Simulation summary

According to DFT-PBEsol, triclinic Rb2InBiIBr5 (P1) has a lowest zone-center optical phonon frequency (negative if imaginary) of 27.30 cm⁻¹.
At the DFT (r2SCAN) level, rhombohedral Na4YSc3Se8 (R-3m) shows an energy above hull (E_hull) of 8 meV per atom, a cohesive energy of the solid of 4.42 eV per atom and a crystallographic density Dx of 4.16 g/cc.
At the DFT (r2SCAN) level, trigonal Th2N2Se (P-3m1) (at 600 K) shows a median group velocity of heat-carrying phonons along the direction of highest thermal conductivity of 1.6 km s⁻¹ and a median phonon scattering time for heat-carrying modes in the direction of best heat conduction of 12 ps.
According to r²SCAN+rVV10, monoclinic Rb2LaPuSe4 (P2/m) has an average volume per atom of 32.7 Å^3/atom.